Formula, Symmetry, Functional, Result
TaSi, Cmmm, PW91, unit-cell volume (4 atoms) 63.61 Å³
orthorhombic Cs₃Pt₂Ge₂Cl, Pmmn, r2SCAN+rVV10, volume of the conventional unit cell 557.1 Å³; number of atoms in the cell 16
trigonal Nb₃Mn₅Co₃Ga, P3m1, PBEsol, unit cell volume 146.9 Å³; number of formula units Z 1
tetragonal K₂Li₂SeTe, P4mm, r2SCAN+D3(BJ), unit cell volume 158.1 Å³; number of formula units Z 1
triclinic ordered Al₀.₅Ga₁.₅Te₃, P1, r2SCAN, unit cell volume 324.1 Å³; number of atoms in the cell 10
2H-aluminum monophosphide, -, r2SCAN+D3(BJ), conventional cell volume (4 atoms) 81.34 Å³
tetragonal In₄SnSe₈, P4̄, r2SCAN+rVV10, unit cell volume (Z = 1) 381.2 Å³
K2LaRuO6, Fm-3m, PBEsol, unit-cell volume (40 atoms) 603.4 Å³
orthorhombic Cd₂ZnTe₃, Cmc2₁, PBEsol, cell volume (Z = 4) 767.8 Å³
In5N2P2As, R3m, r2SCAN, unit cell volume (hexagonal axes) 657.3 Å³; number of atoms in the cell 30
AlCl3, C2/m, vdW-DF2, unit-cell volume 379.8 Å³; number of formula units Z 4
cubic KRbCoF₆, F4̄3m, r2SCAN, volume of the conventional unit cell (Z = 4) 578.8 Å³; volume per atom 16.08 Å³
monoclinic Tl₅RhO₄, C2/m, r2SCAN+rVV10, cell volume V (20 atoms) 374.8 Å³
tetragonal TaVMoGa₄, I4̄m2, r2SCAN, cell volume V (14 atoms) 210.8 Å³; volume per atom 15.06 Å³
Cs2Cu2TiSe4, P42/mcm, PBE, unit cell volume 510.3 Å³; number of atoms in the cell 18
cubic perovskite lead metastannate, -, vdW-DF, unit cell volume 74.34 Å³; number of formula units Z 1; volume per atom 14.87 Å³